Calculated properties

compound, space group, theory, result
KCeON, R3m, r²SCAN shifted to the HSE06 gap, refractive index in the long-wavelength limit 2.23; high-frequency dielectric constant 4.95; RI at 589 nm 2.38; zero-frequency electronic birefringence Δn(0) 0.334; birefringence value (Δn) at λ = 589 nm 0.434; Abbe coefficient 9.0
Y(NH3)(BH4)3, Cmc21, r²SCAN+rVV10 shifted to the HSE06 gap, refractive index in the long-wavelength limit 1.66; high-frequency dielectric constant 2.76; RI at 589 nm 1.69; zero-frequency electronic birefringence Δn(0) 0.026; birefringence value (Δn) at λ = 589 nm 0.029; Abbe coefficient 40
silver ruthenium fluoride AgRuF6, #163, r²SCAN shifted to the HSE06 gap, refractive index in the long-wavelength limit 2.05; high-frequency dielectric constant 4.21; RI at 589 nm 3.92; zero-frequency electronic birefringence Δn(0) 0.127; birefringence value (Δn) at λ = 589 nm 0.447; direct absorption edge (α = 1 μm⁻¹) 2.08 eV
calcium tin telluride Ca5Sn2Te2, #64, r²SCAN+rVV10 shifted to the HSE06 gap, refractive index in the long-wavelength limit 3.28; high-frequency dielectric constant 10.7; RI at 589 nm 3.76; zero-frequency electronic birefringence Δn(0) 0.241; birefringence value (Δn) at λ = 589 nm 0.294; direct absorption edge (α = 1 μm⁻¹) 1.43 eV
NiSeO4·H2O, #15, r²SCAN+U shifted to the HSE06 gap, refractive index in the long-wavelength limit 1.75; high-frequency dielectric constant 3.06; RI at 589 nm 1.77; zero-frequency electronic birefringence Δn(0) 0.073; birefringence value (Δn) at λ = 589 nm 0.076; Abbe coefficient 47
FrMnAtO6, #149, r²SCAN+U shifted to the HSE06 gap, refractive index in the long-wavelength limit 2.05; high-frequency dielectric constant 4.22; RI at 589 nm 2.18; zero-frequency electronic birefringence Δn(0) 0.193; birefringence value (Δn) at λ = 589 nm 0.256; direct absorption edge (α = 1 μm⁻¹) 2.81 eV
potassium neodymium samarium telluride K3NdSm2Te6, #12, r²SCAN+rVV10 shifted to the HSE06 gap, refractive index in the long-wavelength limit 2.51; high-frequency dielectric constant 6.31; RI at 589 nm 2.85; zero-frequency electronic birefringence Δn(0) 0.185; birefringence value (Δn) at λ = 589 nm 0.347; direct absorption edge (α = 1 μm⁻¹) 2.69 eV
sodium thallium thorium chloride NaTlThCl6, #163, r²SCAN+rVV10 shifted to the HSE06 gap, refractive index in the long-wavelength limit 1.73; high-frequency dielectric constant 2.99; RI at 589 nm 1.76; zero-frequency electronic birefringence Δn(0) 0.009; birefringence value (Δn) at λ = 589 nm 0.008; Abbe coefficient 35
SrCdMnF6, P42nm, r²SCAN+U shifted to the HSE06 gap, refractive index in the long-wavelength limit 1.48; high-frequency dielectric constant 2.18; RI at 589 nm 1.49; zero-frequency electronic birefringence Δn(0) 0.023; birefringence value (Δn) at λ = 589 nm 0.023; Abbe coefficient 66
Zn2MnSbO6, #11, r²SCAN+U shifted to the HSE06 gap, refractive index in the long-wavelength limit 2.12; high-frequency dielectric constant 4.49; RI at 589 nm 2.20; zero-frequency electronic birefringence Δn(0) 0.152; birefringence value (Δn) at λ = 589 nm 0.191; direct absorption edge (α = 1 μm⁻¹) 2.93 eV
CuSb2Xe4F20, I-4, r²SCAN+rVV10 shifted to the HSE06 gap, refractive index in the long-wavelength limit 1.52; high-frequency dielectric constant 2.32; RI at 589 nm 1.54; zero-frequency electronic birefringence Δn(0) 0.009; birefringence value (Δn) at λ = 589 nm 0.011; Abbe coefficient 56
K2LiAsO4, #12, r²SCAN shifted to the HSE06 gap, refractive index in the long-wavelength limit 1.61; high-frequency dielectric constant 2.58; RI at 589 nm 1.62; zero-frequency electronic birefringence Δn(0) 0.010; birefringence value (Δn) at λ = 589 nm 0.010; Abbe coefficient 58
C19H17Cl2PPd, #2, r²SCAN+rVV10 shifted to the HSE06 gap, refractive index in the long-wavelength limit 1.84; high-frequency dielectric constant 3.38; RI at 589 nm 1.89; zero-frequency electronic birefringence Δn(0) 0.146; birefringence value (Δn) at λ = 589 nm 0.160; Abbe coefficient 19
PtTeCl2, #2, r²SCAN+rVV10 shifted to the HSE06 gap, refractive index in the long-wavelength limit 2.94; high-frequency dielectric constant 8.63; RI at 589 nm 3.56; zero-frequency electronic birefringence Δn(0) 0.443; birefringence value (Δn) at λ = 589 nm 0.808; direct absorption edge (α = 1 μm⁻¹) 1.98 eV
C8H9BrO2, #62, r²SCAN+rVV10 shifted to the HSE06 gap, refractive index in the long-wavelength limit 1.77; high-frequency dielectric constant 3.13; RI at 589 nm 1.81; zero-frequency electronic birefringence Δn(0) 0.104; birefringence value (Δn) at λ = 589 nm 0.119; Abbe coefficient 25
potassium sodium neptunium telluride K3NaNp2Te6, #12, r²SCAN+rVV10 shifted to the HSE06 gap, refractive index in the long-wavelength limit 2.52; high-frequency dielectric constant 6.34; RI at 589 nm 3.07; zero-frequency electronic birefringence Δn(0) 0.236; birefringence value (Δn) at λ = 589 nm 0.665; direct absorption edge (α = 1 μm⁻¹) 1.75 eV